DFT results

Task: estimate the r²SCAN+rVV10 result for KTlSiTe2Se (space group C2/m).
Answer: EFG V_zz (K) 1.24 ×10²¹ V/m², electric field gradient asymmetry η at the potassium nucleus 0.21, magnitude of C_Q(K) 1.81 MHz, maximum potassium nuclear quadrupole resonance (NQR) frequency 0.910 MHz, EFG V_zz (Tl) 17.9 ×10²¹ V/m² and electric field gradient asymmetry η at the thallium nucleus 0.99

Task: estimate the DFT-PBEsol result for LaTe (space group P-6m2).
Answer: maximum magnetic moment on an individual atom 0.19 μB, magnetisation μ_0M 0.09 T, spin polarization ratio at the Fermi energy (absolute value) 36 % and energy by which FM order is favored over the best competing order 6 meV per magnetic atom

Q: What does DFT (r2SCAN) give for a (100)-oriented surface of full-Heusler Fe₂CrSi (terminated by 2 Fe over CrSi)?
A: The work function Φ is 4.4 eV.

Q: What does r²SCAN+U give for Pu3O5N (space group C2/c)?
A: The enthalpy of formation is -3.1 eV/atom.